DFT results

r²SCAN gives Sc$_4$CoTe in P2$_1$/m a mean net atomic charge of Sc from Bader analysis of 1.16 e, a mean net atomic charge of Co from Bader analysis of -2.92 e and a mean net atomic charge of Te from Bader analysis of -1.71 e.
r²SCAN predicts that VCuSb in I4/mmm has a 3d-projected electron count per V site in the occupied bands of 4.0, a normalized first moment of the occupied V 3d projected density of states about E$_F$ of -1.88 eV, a 3d-projected electron count per Cu site in the occupied bands of 9.7, a normalized first moment of the occupied Cu 3d projected density of states about E$_F$ of -3.40 eV, a 5s-projected electron count per Sb site in the occupied bands of 1.7 and a normalized first moment of the occupied Sb 5s projected density of states about E$_F$ of -9.76 eV.
r²SCAN+rVV10 gives MgMnIn$_4$Se$_8$ in R3m (at 300 K) a lattice contribution to the thermal conductivity along a within one grain of size 100 nm of 1.5 W m-1 K-1, a lattice thermal conductivity along the b axis within a single 100 nm grain of 1.5 W m-1 K-1 and a κ$_L$ along c in a single 100 nm grain of 1.5 W m-1 K-1.
r²SCAN with HSE06 band edges predicts that the In vacancy in InSiO$_3$ in P$\bar{3}$1m has a zero-phonon energy for electron capture at a centre of charge -1 of 2.22 eV, a reorganization energy for electron capture by the q = -1 defect of 1.72 eV, a mean energy of the phonons coupled to electron capture by a center of charge -1 of 52 meV, a lower bound on the Huang–Rhys factor S for electron capture in charge state -1 of 33.2 and a classical ΔE$_b$ for nonradiative electron capture at charge -1 of 0.04 eV.
r²SCAN gives FeNb$_3$S$_6$ in P6$_3$22 a Fe 3d contribution to N(E$_F$) in states per eV per Fe atom of 1.71, a Nb 4d contribution to N(E$_F$) in states per eV per Nb atom of 0.74 and a S 3p contribution to N(E$_F$) in states per eV per S atom of 0.12.
r²SCAN+rVV10 shifted to the HSE06 gap gives Rb$_2$NaVSe$_4$ in Fddd a theoretical onset–gap separation (E$_{onset}$ − E$_{gap}$) of 0.12 eV, a photon energy at which the direct absorption coefficient reaches 10 μm⁻¹ of 2.62 eV, an α at 589 nm (direct transitions only) of 0.00 per μm and an ideal solar cell efficiency for a 0.5 μm thick absorber with direct absorption only of 15.5 %.
HSE predicts that TbH3 in P-3c1 (remark: 4f levels left out) has a theoretical bandgap energy of 0.3 eV.
r²SCAN with HSE06 band edges predicts that Ta2AlC on 6H-SiC(0001) (remark: this method failed its lab check) has a φ$_{Bn}$ of 0.09 eV and a φ$_{Bp}$ of 2.82 eV.
r²SCAN+rVV10 with HSE06 band edges gives the Na self-interstitial in Na$_3$DyCl$_6$ in P2$_1$/c (in the growth that favours it most) (remark: further charges may be stable) an energy of formation for net charge +1 with the electron chemical potential at the VBM of -3.89 eV and an energy of formation for net charge 0 with the electron chemical potential at the VBM of 1.60 eV.
HSE predicts that Co on Hf's site in amorphous HfAl2O5 (remark: this method missed its lab check; a learned potential made the glass; only 2 of 6 sites gave a value) has a σ[ε$_{vert}$(+1→0) − E$_{VBM}$] over sites of 0.69 eV.
r²SCAN gives Ta3Ni7 in P-1 a DOS at the Fermi level of 0.63 per eV per atom.
r²SCAN gives TaNb$_2$B$_6$ in P6/mmm a second-order elastic constant C$_{11}$ of 620 GPa, a second-order elastic constant C$_{12}$ of 126 GPa, a second-order elastic constant C$_{13}$ of 198 GPa, a second-order elastic constant C$_{33}$ of 448 GPa and a second-order elastic constant C$_{44}$ of 227 GPa.
Boltzmann equation in PET-MAD, on a structure that the potential relaxed and DFT didn't gives Ba$_3$Al$_6$Si$_2$O$_{16}$ in C2 (temperature: 300) a κ$_C$/(κ$_P$ + κ$_C$) at 300 K (phonon BTE, ML potential) of 47.43 %, a four-phonon scattering rate normalized to the total rate for heat-carrying phonons at 300 K (BTE with MLP force constants) of 14.9 %, a Λ at κ$_{cum}$/κ$_L$ = 0.5 (MLP-based phonon BTE, 300 K) of 1.5 nm, a lattice contribution to the a-axis thermal conductivity at 300 K (MLFF + BTE) of 2.10 W m-1 K-1, a κ$_{lat}$ along the b axis at 300 K from the phonon Boltzmann equation with a machine-learned potential of 1.21 W m-1 K-1 and a lattice thermal conductivity along the c axis at 300 K (BTE, MLIP) of 1.35 W m-1 K-1.
r²SCAN predicts that the 121Sb nuclear gamma resonance (NGR) spectrum of Gd$_3$SbO$_7$ in Cmcm has a Sb Mössbauer isomer shift with respect to InSb of 8.03 mm/s, an eQV_zz(Sb) of -5.86 mm/s, a principal component of the electric field gradient at the antimony site of 13.4 ×10²¹ V/m² and an asymmetry parameter of the electric field gradient at Sb of 0.32.
r²SCAN predicts that Hf$_4$MoPd$_3$ in P4/mmm has a C$_{abs}$/V of a small sphere in water (400–700 nm) of 21 μm²/μm³ and a C$_{abs}$/V of a small sphere in water (700–1350 nm) of 5.9 μm²/μm³.
r²SCAN + spin-orbit coupling gives hole transport in Ca$_2$As in I4/mmm (remark: The undoped crystal's own electrons and holes change the coefficient by 10 μV/K or more up to 10²¹ per cm³ at 300 K, up to 10²¹ at 600 K and up to 10²¹ at 900 K, and the second set's often at heavier doping and lower temperature too. Those values, of which some even have their sign reversed, hang on the overlap, and on giving electrons and holes the same relaxation time. r2SCAN can close a real gap. HSE06 gives these bands a gap of 0.39 eV) a largest ratio of power factor to scattering time at 300 K of 4.4 ×10¹⁰ W/(m K² s), a largest ratio of power factor to scattering time at 600 K of 5.7 ×10¹⁰ W/(m K² s) and a largest ratio of power factor to scattering time at 900 K of 3.7 ×10¹⁰ W/(m K² s).
PBEsol+DMFT gives Hf$_4$NiGaN$_2$ in P$\bar{6}$m2 a largest long-lived d-shell local moment in the paramagnetic state of 0.077 Bohr magnetons, a largest instantaneous d-shell magnetic moment of 1.041 Bohr magnetons and an effective mass enhancement of 1.060.
r²SCAN gives Mg2AlGa3O8 in R-3m (+3% shear strain between [11-20] and [1-100]) a wavenumber of the lowest-lying optical phonon at the Brillouin zone centre (negative if imaginary) of 137.9 cm-1, an average high-frequency dielectric constant of 3.302 and a mean long-wavelength refractive index of 1.817.
r²SCAN+U gives FrCe$_2$Br$_8$ in P$\bar{1}$ a modulus of the Ce atomic spin moment with SO coupling of 0.57 Bohr magnetons and a total spin moment (SOC included) of 0.98 μB per formula unit.
r²SCAN+rVV10 predicts that Fr$_2$OsBr$_6$ in Fm$\bar{3}$m has an average volume per atom of 34 Å^3/atom.
r²SCAN with HSE06 band edges predicts that Mn on V's site in K3VO3S in P21/m (remark: further charges may be stable) has a full width at half maximum of the emission band at 300 K for hole capture at charge -1 of 0.65 eV.
GGA-PBEsol predicts that the (001) surface of CoPt2 in I41/amd (22.9 Å film) has a density of electronic states g(E) within roughly 0.2 eV on either side of the Fermi level of 1.256 states/eV per atom, a degree of spin polarisation around E$_F$ of -52.04 % and a maximum site-projected spin moment of 2.082 Bohr magnetons.
DFT-LDA gives TaCoSi in F$\bar{4}$3m a longitudinal wave speed c$_L$ in a polycrystal of 6.160 km/s, an aggregate shear-wave velocity V$_S$ of 3.457 km/s and a Debye temperature Θ$_D$ from the average sound velocity of 473.7 K.
r²SCAN predicts that ScIrAl in Pnma has an unscreened Drude plasma energy of 3.63 eV, an unscreened plasma energy (minimum over polarisation directions) of 2.28 eV, a lowest plasmon energy ħω_pl of 16.78 eV, a localized surface plasmon resonance quality factor −ε$_1$/ε$_2$ at 633 nm of 0.01, a fraction of incident sunlight absorbed by an opaque specimen of 42 % and a light transmittance τ$_v$ of a 10 nm layer of 25 %.